{"compound": "Ti8CuAg3", "space_group": "P4/mmm", "method": "DFT (r2SCAN)", "Eliashberg coupling constant λ": 0.34, "proportion of the total e-ph coupling strength λ carried by the three lowest-lying branches [%]": 21, "superconducting transition temperature [K]": 0.00, "anisotropic superconducting transition temperature [K]": 0.00, "electronic heat capacity coefficient renormalised by electron-phonon coupling [mJ/(K² mol of formula units)]": 20, "density of states at the Fermi level for both spins [per eV per atom]": 0.54}
{"compound": "MoTeSe", "space_group": "P-3m1", "system": "temperature: 300", "method": "r²SCAN+rVV10", "c-axis lattice thermal conductivity at 300 K from the Boltzmann transport equation with r2SCAN [W/(m K)]": 2.15}
{"compound": "Ce2N2Se", "space_group": "P-3m1", "method": "DFT (r2SCAN)", "K_0 [GPa]": 113}
{"compound": "Al2SrSb2", "space_group": "R-3m", "system": "evaluated at temperature T = 300 K", "method": "r²SCAN+rVV10", "lattice thermal conductivity [W/(m K)]": 10, "lattice contribution to thermal conductivity in the isotopically pure limit [W/(m K)]": 10, "lattice thermal conductivity including grain-boundary scattering (100 nm grains) [W/(m K)]": 6.6, "lattice thermal diffusivity (D_lat) [mm²/s]": 7.9, "C_V per unit volume [MJ/(m³ K)]": 1.30, "heat-capacity-weighted mean anharmonic linewidth relative to frequency (%)": 0.72}
{"compound": "SnNiGe", "space_group": "Pnma", "method": "DFT (r2SCAN)", "resistivity × MFP, worst axis [×10⁻¹⁶ Ω m²]": 14.7}
{"compound": "ZnSnS2", "space_group": "R-3m", "method": "N12", "minimum optical phonon frequency ω_min at the Γ point (imaginary modes negative) [cm⁻¹]": -106.7}
{"compound": "Fd-3m SrPd2(111) on P41212 SiO2(101)", "method": "r²SCAN+rVV10 with HSE06 band edges", "remark": "this method failed a lab check: a barrier's change between two metals on one substrate", "Φ_Bn [eV]": 2.97, "Φ_Bp [eV]": 4.58}
{"compound": "In2Pd3P", "space_group": "Cmcm", "method": "DFT (r2SCAN)", "electronic DOS at the Fermi energy [per eV per atom]": 0.37}
{"compound": "Hg2As3Br", "space_group": "C2/c", "system": "evaluated at temperature T = 300 K", "method": "r²SCAN+rVV10", "κ_L along a [W/(m K)]": 1.3, "lattice thermal conductivity along the b axis [W/(m K)]": 1.0, "LTC along the c-axis [W/(m K)]": 0.91}
{"compound": "Zn8Ti6GeOsN16", "space_group": "P1", "system": "spin polarization neglected", "method": "r²SCANh", "calculated density [g cm⁻³]": 5.65}
{"compound": "AlAs(100)/ZnSe(100), coincidence cell 2", "method": "r²SCAN+rVV10", "shortest interfacial contact distance [Å]": 2.39}
{"compound": "cubic gadolinium pyrogermanate", "system": "evaluated at temperature T = 300 K", "method": "DFT (r2SCAN)", "lattice thermal conductivity [W/(m K)]": 5.9, "lattice contribution to thermal conductivity in the isotopically pure limit [W/(m K)]": 6.0, "lattice thermal conductivity including grain-boundary scattering (100 nm grains) [W/(m K)]": 3.9, "lattice thermal diffusivity (D_lat) [mm²/s]": 2.2, "C_V per unit volume [MJ/(m³ K)]": 2.75, "heat-capacity-weighted mean anharmonic linewidth relative to frequency (%)": 2.3}
{"compound": "AmCa2Na3O6", "space_group": "C2/m", "method": "DFT (r2SCAN)", "electric field gradient (EFG) V_zz at calcium nuclei [×10²¹ V/m²]": 2.42, "EFG asymmetry (Ca)": 0.12, "abs(C_Q) for Ca [MHz]": 2.39, "highest nuclear quadrupole resonance frequency of calcium [MHz]": 0.511}
{"compound": "C12H13FO4", "space_group": "P2_1", "method": "r²SCAN + spin-orbit coupling", "valence-band spin-splitting energy [meV]": 1, "conduction-band spin splitting Δ_c [meV]": 0.00}
{"compound": "Ga2Sr3As4", "space_group": "C2/c", "method": "r²SCAN+rVV10", "shear modulus of elasticity [GPa]": 29, "elastic modulus (E) [GPa]": 73}
{"compound": "AuRh4La2Sb3", "space_group": "P-4m2", "method": "DFT (r2SCAN)", "average La Bader charge [e]": 1.63, "average Rh Bader charge [e]": -0.70, "average Au Bader charge [e]": -0.57, "average Sb Bader charge [e]": 0.04}
{"compound": "InY2C", "space_group": "R-3m", "method": "DFT (r2SCAN)", "Re(ε) at 633 nm": 2.0, "dielectric loss factor ε″ at 633 nm wavelength": 9.0}
{"compound": "corundum (alumina)", "system": "complex formed by a Zn atom occupying an Al lattice site and a Hf atom occupying an Al lattice site", "method": "DFT (r2SCAN)", "pair binding energy (positive means attraction) for (Hf_Al–Zn_Al) (q = +2) from Hf_Al (q = +1) + Zn_Al (q = +1) [eV]": -0.31, "pair binding energy (positive means attraction) for (Hf_Al–Zn_Al) (q = +1) from Hf_Al (q = +1) + Zn_Al (q = 0) [eV]": 0.17, "pair binding energy (positive means attraction) for (Hf_Al–Zn_Al) (q = 0) from Hf_Al (q = +1) + Zn_Al (q = -1) [eV]": 0.77, "pair binding energy (positive means attraction) for (Hf_Al–Zn_Al) (q = -1) from Hf_Al (q = 0) + Zn_Al (q = -1) [eV]": 0.22}
{"compound": "L12 Ni3Pt", "space_group": "Pm-3m", "system": "dilute Sr solute", "method": "DFT (r2SCAN)", "remark": "it replaces Ni; with a chemical potential of -0.05 eV for the replaced atom", "enthalpy of dissolution of the solute from its elemental form [eV]": 2.54}
{"compound": "Pb3NiEr5", "space_group": "P6_3/mcm", "method": "DFT (r2SCAN)", "K_0 [GPa]": 66}
{"compound": "Pm-3m CsBr(110) on P63/mmc CaIn2P2(0001)", "method": "r²SCAN+rVV10", "W_sep [J/m²]": 0.377, "shortest interfacial contact distance [Å]": 2.75, "dipole-induced potential shift at the interface [eV]": -2.35}
{"compound": "YCu2Ge2", "space_group": "I4/mmm", "method": "DFT (r2SCAN)", "crystal elongation from the Wulff construction": 1, "flatness of the equilibrium crystal shape": 1.366, "surface area fraction of the dominant form on the equilibrium crystal shape [%]": 70, "surface energy weighted by Wulff facet area fractions [J/m²]": 1.13, "nanoparticle formation energy (size 5 nm) [eV atom⁻¹]": -0.395, "Wulff shape sphericity Ψ": 0.90}
{"compound": "Ga2Ca5Sb6", "space_group": "Pbam", "system": "vacancy on the Ga sublattice", "method": "hybrid DFT (HSE06)", "(0/+) thermodynamic transition level above the valence band edge [eV]": 0.36, "(0/+) thermodynamic transition level below the conduction band edge [eV]": 0.01}
{"compound": "C6H3CsN2O6", "space_group": "P-1", "method": "r²SCAN+rVV10", "shear modulus of elasticity [GPa]": 8.2, "elastic modulus (E) [GPa]": 21.7, "Poisson ratio": 0.33, "calculated density [g cm⁻³]": 2.67, "bulk modulus of elasticity [GPa]": 17.6, "universal elastic anisotropy index": 7.3}
{"compound": "UCuI6", "space_group": "C2", "method": "r²SCAN+U+rVV10", "electric field gradient (EFG) V_zz at copper nuclei [×10²¹ V/m²]": 2.26, "EFG asymmetry (Cu)": 0.64, "abs(C_Q) for Cu [MHz]": 12.0, "highest nuclear quadrupole resonance frequency of copper [MHz]": 6.42}
{"compound": "Ca4Ni3C3N2", "space_group": "C2/m", "method": "DFT (r2SCAN)", "single-crystal elastic constant C11 [GPa]": 157, "single-crystal elastic constant C12 [GPa]": 36.9, "single-crystal elastic constant C13 [GPa]": 86.3, "single-crystal elastic constant C22 [GPa]": 176, "single-crystal elastic constant C23 [GPa]": 35.3, "single-crystal elastic constant C33 [GPa]": 118}
{"compound": "ordered Cs0.5K0.5Cl3", "space_group": "P2/m", "method": "r²SCAN+rVV10", "calculated direct gap E_g^dir [eV]": 2.72}
{"compound": "Zr3SnPb2O9", "space_group": "P4/mmm", "method": "DFT (r2SCAN)", "formation energy [eV atom⁻¹]": -2.65}
{"compound": "Ga2Cu2Te3S", "space_group": "C2", "method": "r²SCAN+rVV10", "Cu–S nearest-neighbor distance [Å]": 2.27, "Ga–S nearest-neighbor distance [Å]": 2.34, "Cu–Te nearest-neighbor distance [Å]": 2.55}
{"compound": "Sr2Cu2TeSF2", "space_group": "P4mm", "method": "DFT (r2SCAN)", "shear modulus of elasticity [GPa]": 27.8, "elastic modulus (E) [GPa]": 72.9, "Poisson ratio": 0.31, "calculated density [g cm⁻³]": 5.54, "bulk modulus of elasticity [GPa]": 64.3, "universal elastic anisotropy index": 0.59}
{"compound": "Ta3ZrC4", "space_group": "Cmmm", "system": "spin-orbit: if heavy", "method": "the Boltzmann equation for a metal (r²SCAN, scaled by Ziman's formula, with PBEsol's spin-orbit correction)", "Ziman resistivity ρ_e-ph at T = 77 K (r²SCAN plus SOC correction, if any) [μΩ cm]": 3.40}
{"compound": "Mo3NbHf2", "space_group": "R-3m", "method": "GW (G0W0 from PBEsol)", "DOS within ~0.2 eV of E_F [states/eV per atom]": 0.499}